r²SCAN+rVV10 with HSE06 band edges gives P_Zn in Sr2ZnP2 in Ibam (remark: further charges may be stable) a ZPL position for hole capture by a center of charge 0 of 0.74 eV, a lattice relaxation energy for hole capture by the 0 charge state of 0.50 eV, a ⟨ħω⟩ (h⁺ capture, initial q = 0) of 28 meV and a classical barrier ΔEb for non-radiative hole capture in the 0 charge state of 0.03 eV.
DFT (r2SCAN) predicts that Fe3Ni2Pd2 in Cmmm has an unscreened Drude plasma energy of 5.86 eV, a minimum unscreened plasma energy over polarizations of 4.97 eV, a quasi-static Q_LSPR (−ε1/ε2) at 633 nm of 0.29, a solar absorptivity of the opaque material of 34 %, a visible transmittance T_vis at a film thickness of 10 nm of 18 % and a bandwidth of hyperbolic dispersion of 0.00 eV.
r²SCAN+rVV10 with HSE06 band edges predicts that a film of cubic LaPb3 (100) on orthorhombic Ca2Ge (001) (remark: this method failed a lab check: a barrier's change between two metals on one substrate) has an electron injection barrier of 0.584 eV and a hole injection barrier of 0.111 eV.
DFT (r2SCAN) predicts that CaY2In2 in P4/mbm has a PDOS(EF) of calcium 3d orbitals per eV per atom of Ca of 0.32, a PDOS(EF) of yttrium 4d orbitals per eV per atom of Y of 0.80, a PDOS(EF) of indium 5s orbitals per eV per atom of In of 0.011 and a PDOS(EF) of indium 5p orbitals per eV per atom of In of 0.31.
DFT (r2SCAN) gives LaInGa2 in P4/mmm a theoretical bandgap of 0.00 eV.
r²SCAN+U+rVV10 predicts that W2NCl8 in P-1 has a net spin moment of 0.09 μB per atom.
r²SCAN-L predicts that MgO10 in P4/mmm has a 589 nm reflectivity of 94.66 %, a real part of the complex refractive index at 589 nm of 0.060, an absorption index k at 589 nm of 1.846, a real part of the complex refractive index at 193 nm of 1.065 and an absorption index k at 193 nm of 0.560.
DFT (r2SCAN) gives LaCH in C2/m an electron occupation of the 5d subshell per lanthanum atom of 1.8, a centre of gravity of the occupied La 5d states with respect to the Fermi energy of -3.13 eV, an electron occupation of the 4f subshell per lanthanum atom of 0.2, a centre of gravity of the occupied La 4f states with respect to the Fermi energy of -2.75 eV, an electron occupation of the 2p subshell per carbon atom of 3.0 and a centre of gravity of the occupied C 2p states with respect to the Fermi energy of -4.39 eV.
r²SCAN+rVV10 gives the (013) surface of ZnGaPbSb3 in Imm2 a surface energy per unit area of 0.54 J/m2.
rMS-RPBEl predicts that InAl5P4As2 in P3m1 has a volume per atom of 22.6 Å³ per atom.
DFT (r2SCAN) gives La4PdPt2 in C2/m an average QTAIM charge of La of 1.23 e, an average QTAIM charge of Pd of -1.31 e and an average QTAIM charge of Pt of -1.80 e.
DFT (r2SCAN) predicts that the Nd2Ni2In(100) surface in P4/mbm (a half layer of In termination above Ni) has a surface energy per unit area of 1.30 J/m2.
optB88-vdW gives Ti4Ta4CrMo in P-1 a density of states N(E) averaged over approximately EF ± 0.2 eV of 1.263 states/eV per atom.
r²SCAN+rVV10 gives Rb2ThPuS4 in P2/m an average atomic basin volume of rubidium from Bader analysis of 27.7 Å^3, an average atomic basin volume of thorium from Bader analysis of 21.8 Å^3, an average atomic basin volume of plutonium from Bader analysis of 22.2 Å^3 and an average atomic basin volume of sulfur from Bader analysis of 32.5 Å^3.
r²SCAN+rVV10 with HSE06 band edges predicts that a film of cubic BaMoO3 (111) on trigonal GeO2 (10-10) (remark: this method failed a lab check: a barrier's change between two metals on one substrate) has an electron injection barrier of 1.10 eV and a hole injection barrier of 4.33 eV.
r²SCAN+rVV10 predicts that RbNa3S2 in C2/m has an electron DOS mass mde of 0.35 m_e, a CB effective density of states at 300 K of 5.2e+18 per cm³, a spacing of the two lowest CBs of 1.35 eV, an effective mass (holes) of 3.3 m_e, a hole density-of-states effective mass of 9.4 m_e and an effective density of states in the valence band at 300 K of 7.2e+20 per cm³.
DFT (r2SCAN) gives Y3CSb in Cmcm an electron occupation of the 4d subshell per yttrium atom of 2.0, an electron occupation of the 2p subshell per carbon atom of 3.4, a centre of gravity of the occupied C 2p states with respect to the Fermi energy of -1.99 eV, an electron occupation of the 5s subshell per antimony atom of 1.5, a centre of gravity of the occupied Sb 5s states with respect to the Fermi energy of -9.65 eV and an electron occupation of the 5p subshell per antimony atom of 3.9.
DFT (r2SCAN) gives V3Al in P21/m a volume per atom of 13.9 Å³ per atom.
DFT (r2SCAN) gives ScAl4N5 in I4/m a lowest ω_opt(Γ) (< 0 if imaginary) of 288.4 cm⁻¹.
DFT (r2SCAN) gives Zr2Rh3In2 in R-3m a 400–700 nm absorption cross section per volume of a sphere in water in the small-particle limit of 12 μm²/μm³ and a 700–1350 nm absorption cross section per volume of a sphere in water in the small-particle limit of 5.5 μm²/μm³.
r²SCAN+rVV10 with HSE06 band edges gives P_Se in La10Se19 in P42/n (site 8g at 0.07 0.61 0.75, in the growth that favours it most) (remark: further charges may be stable) a formation energy (charge +1, Fermi level at VBM) of 0.17 eV and a formation energy (charge -1, Fermi level at VBM) of 0.70 eV.
DFT (r2SCAN) gives Cs4Hg2PbSn in Amm2 an energy above the convex hull of 0.0 meV per atom, an atomisation energy per atom of 1.56 eV/atom, a ρ_calc of 5.52 g cm⁻³ and a formation energy per atom including spin-orbit coupling of -0.366 eV/atom.
hybrid DFT (HSE06) gives Rb4TeSe in P4/mmm a theoretical bandgap of 2.62 eV.
DFT (r2SCAN) gives the Y2SiO4S(011) surface in Pbcm (O termination above S) a surface energy per unit area of 1.15 J/m2.